Crystal & Space group & Case & experiment & Method & Remark & Result \\
\hline
Al2SiO5 & Pnnm & Ag(Al) defect (6-fold site), 1 out of 8 & undoped Al2SiO5 (andalusite, Pnnm): band gap = 9.2 eV (300 K, normal-incidence specular reflectance) & HSE06 & - & computed maximum gap around the Fermi energy 3.256 eV; computed energy gap between occupied and unoccupied states 2.398 eV \\
AgCrP2Se6 & C2 & - & - & r2SCAN + SOC & - & magnetocrystalline anisotropy constant 0.034 MJ/m³; MAE 0.049 meV per magnetic atom; μ₀M_spin 0.15 T \\
inverse Heusler Fe2CoSi & F-43m & j: 0.5, double counting: fixed, bands: r2scan, kelvin: 600 & - & r2SCAN+DMFT at 600 K with J = 0.5 eV and a fixed double counting & - & minimum of the magnetic-ion character at the VBM and at the CBM (DMFT, 0 if gapless or if the gap is set by a wide band) 0.00 % \\
a-InSnGaZnOx (In:Sn:Ga:Zn = 31:27:23:19) & - & - & - & r2SCAN+rVV10 & a learned potential made the glass & electronic dielectric constant εel 4.22; static dielectric constant (electronic + ionic) 15.7 \\
MgNiGe & I4/mmm & - & - & r²SCAN & - & net magnetic moment μ 0.07 μB/atom \\
Y2O2(O2) & C2/m & - & - & HSE06 & - & phonon thermal conductivity along a at 300 K from the BTE with HSE06 force constants 17.56 W/m-K; b-axis lattice thermal conductivity at 300 K (HSE06, phonon BTE) 17.82 W/m-K; κL,c (300 K, BTE, HSE06) 15.25 W/m-K; mean free path above which phonons carry half of the heat at 300 K (Boltzmann transport, HSE06) 43.2 nm; orientation-averaged phonon thermal conductivity at 300 K excluding phonon-isotope scattering (BTE with the HSE06 hybrid functional) 16.94 W/m-K; four-phonon scattering fraction for heat-carrying phonons at 300 K (BTE, HSE06) 3.3 % \\
YIn3 & I4/mmm & - & YIn3 (L1_2, Pm-3m): band gap = 0 eV (a metal, no gap) & PBEsol & - & computed band-gap energy 0.00 eV \\
CuS2 & Pnnm & - & - & r²SCAN & - & spectral reflectance R(λ) at 450 nm 20 %; spectral reflectance R(λ) at 550 nm 7 %; spectral reflectance R(λ) at 633 nm 42 %; spectral reflectance R(λ) at 650 nm 48 % \\
CuAlTe2 & I-42d & temperature: 300 & thermal conductivity = 0.0325 W/(cm K) (chalcopyrite) & r2SCAN+rVV10 & - & lattice thermal conductivity along the most conductive direction at 300 K (BTE, r2SCAN) 11.17 W/m-K; isotope-pure κph at T = 300 K, averaged over directions (BTE, r2SCAN) 11.30 W/m-K; four-phonon contribution to the total scattering rate of heat-carrying phonons at 300 K (BTE, r2SCAN) 16.5 %; phonon MFP at 50% of cumulative κL at 300 K from the Boltzmann transport equation with r2SCAN 202.2 nm; lattice contribution to the thermal conductivity along a at 300 K (Boltzmann transport, r2SCAN functional) 11.17 W/m-K; κph(300 K) parallel to b from the Peierls–Boltzmann equation at the r²SCAN level 11.17 W/m-K \\
BaRu2Si2 & Fddd & - & - & r²SCAN & - & bulk resistivity times mean free path along the axis where the product is largest 76.8 ×10⁻¹⁶ Ω m² \\
Ti3Zn2 & I4/mmm & - & - & r²SCAN & - & interband part of Im ε(ω) at a photon energy of 3 eV 14; interband part of Im ε(ω) at a photon energy of 5 eV 6.0 \\
PbO2 & Pnma & (010) biaxial strain, ε = -0.75% & unstrained PbO2 (β, P42/mnm): optical gap = 1.7 eV & HSE06 & doubtful & computed band-gap energy 0.42 eV \\
KNi3AlSi3O10(OH)2 & P1 & - & - & HSE06 & - & maximum magnitude of the atomic-sphere moment μ(Ni) 1.72 Bohr magnetons; maximum magnitude of the atomic-sphere moment μ(O) 0.13 Bohr magnetons \\
TmCu2Si2 & I4/mmm & - & - & r²SCAN & - & CIELAB lightness L* 75; color coordinate a* 6; yellowness (b*) 2; chroma (C*ab) 7 \\
SrFePuO6 & P-31c & - & - & r2SCAN+U & - & E_f -2.48 eV atom⁻¹ \\
Ag2CdSiSe4 & I-42m & - & - & r2SCAN+rVV10 & - & energy above the convex hull 30 meV per atom; crystal binding energy relative to isolated atoms 3.32 eV atom⁻¹; density ρ 5.52 g cm⁻³ \\
C5H4INO & Pna21 & - & - & r2SCAN+rVV10 & - & me* (DOS) 9.8 m_e; electron effective density of states (Nc) at 300 K 7.7e+20 cm⁻³; gap to the next-higher conduction band 0.00 eV; hole effective mass mp* 11 m_e; density-of-states mass md* for holes 11 m_e; effective density of states at the valence band edge at 300 K 9.4e+20 cm⁻³ \\
CuS & F-43m & - & CuS (hexagonal, P63/mmc): formation enthalpy = -52.3 kJ/mol (298 K) & HSE06 & - & E_f -0.08 eV atom⁻¹ \\
LiCr(CO3)(SO4) & P21 & - & - & r2SCAN+U & - & net magnetic moment μ 0.00 μB/atom \\
CaAuIn & P-62m & - & - & r²SCAN & - & plasma frequency ωp 4.45 eV; Fermi velocity vF (rms) 5.80 ×10⁵ m/s; product of electrical resistivity ρ and carrier mean free path λ 16.2 ×10⁻¹⁶ Ω m²; min. plasma freq. 4.01 eV; ħω_p (max) 5.22 eV; product of resistivity and electron mean free path along the most favourable axis 12.4 ×10⁻¹⁶ Ω m² \\
Ca5Ge2N6 & C2/m & - & - & r2SCAN + SOC & - & r²SCAN energy gap with spin-orbit interaction 2.73 eV \\
SiGe & Fmmm & (001) biaxial strain, ε = -1.5% & - & PBEsol & - & elastic strain energy 4.337 meV per atom; mean in-plane stress (negative in compression) -2.126 GPa \\
Al2Se3 & Cc & Si(Al) defect, 4a site (0, 0.08, 0), most favorable growth conditions for the defect & - & r2SCAN+rVV10 with HSE06 band edges & - & defect formation energy with EF halfway between the VBM and CBM 0.91 eV \\
LaWBO6 & P21 & - & - & r²SCAN & - & Fröhlich coupling constant α for holes 6.27; average energy of the polar longitudinal-optic modes 51 meV \\
Y6InAl2 & Immm & - & - & r²SCAN & - & Y 4d projected DOS at the Fermi level (states/eV per Y atom) 0.68; In 5s projected DOS at the Fermi level (states/eV per In atom) 0.014; In 5p projected DOS at the Fermi level (states/eV per In atom) 0.12; Al 3p projected DOS at the Fermi level (states/eV per Al atom) 0.26 \\
BiGeTe3 & P-31m & - & - & HSE06 & - & E_f -0.20 eV atom⁻¹ \\
(0001)-oriented Mg2PdAl surface & P63/mmc & t_film = 8.6 Å & - & BLYP & - & WF 2.63 eV \\
Sc3CuSi3 & C2/m & - & - & r²SCAN & - & bulk modulus K 112 GPa \\
(11-20)-oriented γ-In2Se3 surface & - & top layer Se, then Se and In6Se6, from the bulk band edges & In2Se3 (α): surface electron affinity = 3.6 eV (nanostructure, 57 nm thick nanosheet) & HSE06 & - & surface EA 4.45 eV \\
La3Pd3In2Sn & Amm2 & - & - & r²SCAN & - & reflection dip wavelength λ_dip 400 nm; reflectivity at the bottom of the spectral dip 43 % \\
FeNiAl5 & Amm2 & - & - & r²SCAN & - & bulk resistivity times mean free path along the axis where the product is largest 66.5 ×10⁻¹⁶ Ω m² \\
mullite-type Bi2Fe4O9 & - & v(O)⁰ defect, Wyckoff position 2d at (0, 0.5, 0.5), in the O-rich limit & - & r2SCAN+U & - & total magnetic moment change ΔM 0.0 Bohr magnetons \\